formula  space group  functional  result
Lu3O4Br  P4/mmm  optB86b-vdW  cell volume V 129.3 Å³; number of atoms in the cell 8; volume per atom 16.16 Å³
InTiZn2  P4/mmm  r2SCAN meta-GGA  cell volume V (4 atoms) 65.88 Å³
NaS  P-6m2  HSE06 hybrid DFT  cell volume V 91.35 Å³; number of atoms in the cell 4
Cl6Cs2Hf  Fm-3m  r2SCAN meta-GGA  cell volume V 1147 Å³; number of atoms in the cell 36
Ti3FeRh2  P4/mmm  HSE06 hybrid DFT  cell volume V (6 atoms) 84.11 Å³; volume per atom 14.02 Å³
BeCu2GeSe3Te  Cm  GGA-PBEsol  cell volume V (Z = 2) 339.6 Å³
Ge2Ni2Y  I4/mmm  r2SCAN meta-GGA  cell volume V (10 atoms) 159.0 Å³
Hf2N4WZr  Pmm2  GGA-PBEsol  cell volume V 88.30 Å³; number of formula units Z 1